| Compound | Space group | Functional | Result |
|---|---|---|---|
| ZrCoGe | #189 | DFT (r2SCAN) | EFG tensor eigenvalue V<sub>zz</sub> for Zr -0.88 ×10²¹ V/m²; asymmetry parameter η of the Zr EFG tensor 0.96; Zr NQCC (absolute value) 3.76 MHz; highest nuclear quadrupole resonance frequency of zirconium 1.00 MHz; EFG tensor eigenvalue V<sub>zz</sub> for Co 1.53 ×10²¹ V/m²; asymmetry parameter η of the Co EFG tensor 0.25 |
| Y<sub>2</sub>RhAgC | #123 | DFT (r2SCAN) | EFG tensor eigenvalue V<sub>zz</sub> for C -2.75 ×10²¹ V/m²; asymmetry parameter η of the C EFG tensor 0.00 |
| Ba2MgH6 | P-3m1 | DFT (r2SCAN) | EFG tensor eigenvalue V<sub>zz</sub> for Ba -4.18 ×10²¹ V/m²; asymmetry parameter η of the Ba EFG tensor 0.00; Ba NQCC (absolute value) 23.8 MHz; highest nuclear quadrupole resonance frequency of barium 11.9 MHz; EFG tensor eigenvalue V<sub>zz</sub> for Mg 0.79 ×10²¹ V/m²; asymmetry parameter η of the Mg EFG tensor 0.00 |
| WMnCo | #74 | DFT (r2SCAN) | EFG tensor eigenvalue V<sub>zz</sub> for W -6.20 ×10²¹ V/m²; asymmetry parameter η of the W EFG tensor 0.72; EFG tensor eigenvalue V<sub>zz</sub> for Mn 1.89 ×10²¹ V/m²; asymmetry parameter η of the Mn EFG tensor 0.27; Mn NQCC (absolute value) 15.1 MHz; highest nuclear quadrupole resonance frequency of manganese 4.47 MHz |
| RbAgScBr<sub>5</sub> | #15 | r2SCAN+rVV10 | EFG tensor eigenvalue V<sub>zz</sub> for Sc 1.61 ×10²¹ V/m²; asymmetry parameter η of the Sc EFG tensor 0.85; Sc NQCC (absolute value) 8.58 MHz; highest nuclear quadrupole resonance frequency of scandium 1.70 MHz |
| Y<sub>3</sub>Mg<sub>3</sub>IrCu<sub>2</sub> | #189 | DFT (r2SCAN) | EFG tensor eigenvalue V<sub>zz</sub> for Y 1.70 ×10²¹ V/m²; EFG tensor eigenvalue V<sub>zz</sub> for Mg 1.12 ×10²¹ V/m²; asymmetry parameter η of the Mg EFG tensor 0.05; Mg NQCC (absolute value) 5.37 MHz; highest nuclear quadrupole resonance frequency of magnesium 1.61 MHz |
| WRhPt4 | Pmmm | DFT (r2SCAN) | EFG tensor eigenvalue V<sub>zz</sub> for W 6.62 ×10²¹ V/m²; EFG tensor eigenvalue V<sub>zz</sub> for Rh -2.04 ×10²¹ V/m²; asymmetry parameter η of the Rh EFG tensor 0.10 |
| Y<sub>2</sub>Fe<sub>5</sub>C<sub>4</sub> | #69 | DFT (r2SCAN) | EFG tensor eigenvalue V<sub>zz</sub> for Y -4.78 ×10²¹ V/m²; asymmetry parameter η of the Y EFG tensor 0.27; EFG tensor eigenvalue V<sub>zz</sub> for C 1.01 ×10²¹ V/m²; asymmetry parameter η of the C EFG tensor 0.81 |
| LuSb2O4I | P4/mmm | DFT (r2SCAN) | EFG tensor eigenvalue V<sub>zz</sub> for Lu -5.05 ×10²¹ V/m²; asymmetry parameter η of the Lu EFG tensor 0.00; Lu NQCC (absolute value) 426 MHz; highest nuclear quadrupole resonance frequency of lutetium 91.3 MHz; EFG tensor eigenvalue V<sub>zz</sub> for Sb -16.8 ×10²¹ V/m²; asymmetry parameter η of the Sb EFG tensor 0.00 |
| MgPd<sub>2</sub>Ag | #123 | DFT (r2SCAN) | EFG tensor eigenvalue V<sub>zz</sub> for Mg -0.48 ×10²¹ V/m²; asymmetry parameter η of the Mg EFG tensor 0.00; Mg NQCC (absolute value) 2.33 MHz; highest nuclear quadrupole resonance frequency of magnesium 0.700 MHz; EFG tensor eigenvalue V<sub>zz</sub> for Pd -6.34 ×10²¹ V/m²; asymmetry parameter η of the Pd EFG tensor 0.57 |
| C<sub>26</sub>H<sub>24</sub>N<sub>2</sub>O<sub>6</sub> | #2 | r2SCAN+rVV10 | EFG tensor eigenvalue V<sub>zz</sub> for N 4.06 ×10²¹ V/m²; asymmetry parameter η of the N EFG tensor 0.31; N NQCC (absolute value) 2.01 MHz; highest nuclear quadrupole resonance frequency of nitrogen 1.66 MHz |
| Sc<sub>2</sub>Cu<sub>4</sub>Be<sub>3</sub> | #69 | DFT (r2SCAN) | EFG tensor eigenvalue V<sub>zz</sub> for Sc 0.77 ×10²¹ V/m²; asymmetry parameter η of the Sc EFG tensor 0.90; Sc NQCC (absolute value) 4.09 MHz; highest nuclear quadrupole resonance frequency of scandium 0.801 MHz; EFG tensor eigenvalue V<sub>zz</sub> for Cu -1.56 ×10²¹ V/m²; asymmetry parameter η of the Cu EFG tensor 0.77 |